{"compound": "CsCdBi", "space_group": "P4/nmm, #129", "method": "r2SCAN+rVV10", "absorption of a small sphere in water (400 to 700 nm) [μm²/μm³]": 11, "absorption of a small sphere in water (700 to 1350 nm) [μm²/μm³]": 2.2}
{"compound": "Mg4Pd3Sn8", "space_group": "P-4m2, #115", "method": "DFT-r2SCAN", "absorption of a small sphere in water (400 to 700 nm) [μm²/μm³]": 12, "absorption of a small sphere in water (700 to 1350 nm) [μm²/μm³]": 3.3}
{"compound": "Ba2Ni2Al", "space_group": "C2/c, #15", "method": "DFT-r2SCAN", "absorption of a small sphere in water (400 to 700 nm) [μm²/μm³]": 23, "absorption of a small sphere in water (700 to 1350 nm) [μm²/μm³]": 6.3}
{"compound": "LaCuGa2Al", "space_group": "I-4m2", "method": "DFT-r2SCAN", "absorption of a small sphere in water (400 to 700 nm) [μm²/μm³]": 13, "absorption of a small sphere in water (700 to 1350 nm) [μm²/μm³]": 5.0}